Co5NiAl2 [I4/mmm, #139]; PBEsol+DMFT; Sommerfeld coefficient 85.60 mJ/(mol K²)
Sc4In [I4/m, #87]; DFT-r2SCAN; formation energy relative to the convex hull 84 meV/atom; atomization energy per atom 3.92 eV/atom; DOS at E_F 0.75 per eV per atom; band value of the electronic specific heat coefficient 8.80 mJ/(mol K²); density 4.13 g cm⁻³
MgZnS2 [R3m, #160]; a learned potential, harmonic, at constant volume, without any electrons' part, on a structure that the potential relaxed and DFT didn't; harmonic heat capacity at 298 K by a learned potential 88.0 J/(mol K)
Sc5TiAu4 [P4/mmm, #123]; DFT-r2SCAN; formation energy relative to the convex hull 76 meV/atom; atomization energy per atom 4.51 eV/atom; DOS at E_F 0.68 per eV per atom; band value of the electronic specific heat coefficient 16.0 mJ/(mol K²); density 8.91 g cm⁻³; SOC-corrected formation energy -0.689 eV/atom
Be3CdTe4 [Cm, #8]; DFT-r2SCAN; orientation-averaged linear thermal expansion coefficient α_L(300 K) 7.938 ppm/°C; Grüneisen parameter at 300 K 0.878; isobaric heat capacity C_p at T = 300 K 177.60 J/(mol K); third-law entropy at 298.15 K 256.96 J/(mol K)
URuGa5 [P4/mmm, #123]; DFT-r2SCAN; formation energy relative to the convex hull 0.0 meV/atom; atomization energy per atom 4.14 eV/atom; DOS at E_F 0.54 per eV per atom; band value of the electronic specific heat coefficient 8.89 mJ/(mol K²); density 9.03 g cm⁻³; SOC-corrected formation energy -0.442 eV/atom
PdPt3S4 [Fmmm, #69]; DFT-PBEsol; orientation-averaged linear thermal expansion coefficient α_L(300 K) 3.434 ppm/°C; Grüneisen parameter at 300 K 0.677; isobaric heat capacity C_p at T = 300 K 173.36 J/(mol K); third-law entropy at 298.15 K 225.12 J/(mol K)
Ru5Al4Sn [P4/mmm]; DFT-r2SCAN; formation energy relative to the convex hull 22 meV/atom; atomization energy per atom 5.48 eV/atom; DOS at E_F 0.67 per eV per atom; band value of the electronic specific heat coefficient 15.8 mJ/(mol K²); density 8.76 g cm⁻³; SOC-corrected formation energy -0.570 eV/atom